1. Ca4ZnSn2 (space group R-3m): DFT-r2SCAN enthalpy of formation -0.63 eV atom⁻¹
2. Li2CuVSe4 (space group P-42m): DFT-r2SCAN bulk modulus B_0 16 GPa
3. MgAg4Al (space group Amm2): DFT-r2SCAN 450 nm reflectance 68 %, 550 nm reflectance 69 %, 633 nm reflectance 72 %, 650 nm reflectance 73 %
4. RbSbS2 (space group P-1), neutral S vacancy, site 2i at 0.29 0.38 0.62, S-rich: r2SCAN+rVV10 unrelaxed defect formation energy 2.05 eV, change in net magnetic moment 0.0 Bohr magnetons
5. Mn5As2Te2 (space group P-4m2): r2SCAN+rVV10 shear modulus 19 GPa, elastic modulus (E) 47 GPa
6. Y3Mg2Ru (space group P4/mmm): optB86b-vdW enthalpy of formation -0.21 eV atom⁻¹
7. C13H10BrNO2 (space group P-1): r2SCAN+rVV10 m_e* 5.60 m0
8. BaRu2AsP (space group I4mm): HSE12s calculated band gap E_g 0.00 eV
9. La8IrPd2 (space group C2/m): DFT-r2SCAN worst-axis resistivity scaling figure of merit ρ_0 × λ 32.2 ×10⁻¹⁶ Ω m², current spin polarization 9 %
10. La2Ni2In (space group Pbam), dilute limit of Cu doping: DFT-r2SCAN (remark: it replaces Ni; with a chemical potential of -0.35 eV for the replaced atom) solution energy E_sol (elemental solute reference) -0.24 eV
11. Ag2HgSiS4 (space group I-42m), holes: r2SCAN + spin-orbit coupling (remark: The undoped crystal's own electrons and holes change the coefficient by 10 μV/K or more up to 10¹⁹ per cm³ at 900 K, and the second set's often at heavier doping and lower temperature too. Those values hang on the gap, and on giving electrons and holes the same relaxation time. r2SCAN usually makes a gap too narrow. HSE06 gives these bands a gap of 1.53 eV) thermoelectric power (TEP) at 900 K with doping of 1e+18 per cubic centimetre 50 uV/K, thermoelectric power (TEP) at 900 K with doping of 1e+19 per cubic centimetre 512 uV/K, thermoelectric power (TEP) at 900 K with doping of 1e+20 per cubic centimetre 336 uV/K, thermoelectric power (TEP) at 900 K with doping of 1e+21 per cubic centimetre 158 uV/K
12. BAl2N2As (space group P3m1): WC m_e* 0.27 m0
13. Sr3AlBi3 (space group Cmce): r2SCAN+rVV10 Pugh's ratio B/G 1.85, longitudinal wave speed c_L 3.13 km/s, shear-wave speed c_s 1.75 km/s, average speed of sound 1.95 km/s, Debye temperature θ_D 176 K, κ_min 0.34 W/(m·K)
14. HfTiSe2Te2 (space group P3m1), (0001)-plane biaxial strain: +1%: DFT (LDA) volume per atom 24.3 Å³/atom
15. antifluorite Li2Se (space group Fm-3m): DFT-r2SCAN E_above_hull 0.0 meV/atom, cohesive energy 3.32 eV atom⁻¹, ρ_calc 2.88 g/cm^3 [measured: cohesive energy = 3.34 eV per atom (heats of formation), density = 2.83 g/cm³ (fluorite, X-ray)]
16. LiAgAl2Te2Se2 (space group C2): DD-RSH-CAM calculated band gap E_g 2.66 eV
17. NbW4Mo (space group C2/m): DFT-r2SCAN abs. cross section per particle volume (small sphere in water, 400–700 nm) 11 μm²/μm³, abs. cross section per particle volume (small sphere in water, 700–1350 nm) 4.4 μm²/μm³
18. P42/mnm RuIn3 (101) on a P42/mnm SnO2 (110) substrate: r2SCAN+rVV10 work of separation per unit area 1.51 J/m², shortest distance across the interface 2.20 Å, interface dipole potential step ΔV -1.93 eV
19. BaZn2 (space group C2/m): DFT-r2SCAN barium 5p occupation number per atom 6.0, Ba 5p-band center vs. E_F (occupied states) -14.12 eV, zinc 3d occupation number per atom 10, Zn 3d-band center vs. E_F (occupied states) -7.27 eV
20. Cu3TiS4 (space group P-43m): DFT-r2SCAN average volume of copper atoms by Bader partitioning 13.2 Å^3, average volume of titanium atoms by Bader partitioning 10.5 Å^3, average volume of sulfur atoms by Bader partitioning 24.2 Å^3
21. AgMo3O4(PO4)3 (space group P-1): r2SCAN+U shifted to the HSE06 gap n(589 nm) at 35° from the a axis 1.96, refractive index at 589 nm at 36° to the c axis 2.05, RI at 589 nm (vibration direction 37° from b) 2.16
22. Pm-3m HoTl(110) on Fm-3m CaF2(110): r2SCAN+rVV10 shortest distance across the interface 2.35 Å, interface dipole potential step ΔV 3.07 eV
23. HgCdS2 (space group P3m1): r2SCAN+rVV10 and r2SCAN (remark: signs depend on the cell's orientation) piezoelectric stress coefficient e15 -0.31 C/m², piezoelectric stress coefficient e22 0.07 C/m², piezoelectric stress coefficient e31 -0.34 C/m², piezoelectric stress coefficient e33 0.58 C/m²
24. KCe2Br6 (space group C2/m): DFT-HSE06 calculated band gap E_g 0.65 eV
25. MgV2O2(BO3) (space group Pbam): r2SCAN+U shifted to the HSE06 gap calculated onset–gap separation (E_onset − E_gap) 0.05 eV, E_onset (direct absorption, α = 10/μm) 1.31 eV, α_dir(589 nm) 9.0 per μm, ideal solar cell efficiency η (thickness L = 0.5 μm, direct absorption) 27.1 %
26. double perovskite LiLa2NbO6, holes: r2SCAN + spin-orbit coupling thermoelectric power (TEP) at 600 K with doping of 1e+18 per cubic centimetre 832 uV/K, thermoelectric power (TEP) at 600 K with doping of 1e+19 per cubic centimetre 634 uV/K, thermoelectric power (TEP) at 600 K with doping of 1e+20 per cubic centimetre 436 uV/K, thermoelectric power (TEP) at 600 K with doping of 1e+21 per cubic centimetre 236 uV/K
27. ZnCoPdO4 (space group Imma), at 600 kelvin: r2SCAN+U single-grain lattice thermal conductivity κ_l (a axis, 100 nm grain) 5.2 W/(m·K), lattice thermal conductivity along the b axis within a single 100 nm grain 7.8 W/(m·K), grain-interior phonon thermal conductivity parallel to c at 100 nm grain size 5.1 W/(m·K)
28. Ag2ScAlO4 (space group P2/m), 3 + 3 superlattice: HISS m_e* 0.61 m0
29. Sc2FeCo5B2 (space group P4/mbm): DFT-r2SCAN (remark: metallic, and in good metals electrons carry most of the heat) Pugh's ratio B/G 1.54, longitudinal wave speed c_L 7.17 km/s, shear-wave speed c_s 4.23 km/s, average speed of sound 4.69 km/s, Debye temperature θ_D 626 K, κ_min 1.8 W/(m·K)
30. FrSbCl4 (space group C2/m): r2SCAN+rVV10 m*_DOS (electrons) 3.3 m0, CB effective density of states at room temperature 1.5e+20 cm^-3, energy of the next conduction band above the lowest one 0.02 eV, m_h 2.8 m0, density of states effective mass of holes 7.4 m0, VB effective density of states at room temperature 5e+20 cm^-3
31. Cr4InAlC2 (space group P-6m2), (11-20) surface, 4.3 Å film: DFT (LDA) D(E) averaged from about 0.2 eV below to about 0.2 eV above E_F 0.695 states/eV per atom, near-E_F spin polarization 32.32 %, maximum spin magnetic moment on a single atom 1.736 Bohr magnetons
32. Y5ZrRh6 (space group Immm): DFT-r2SCAN shear modulus 32.9 GPa, elastic modulus (E) 90.7 GPa, Poisson's coefficient ν 0.38, ρ_calc 8.15 g/cm^3, hydrostatic bulk modulus 124 GPa, A_U 0.16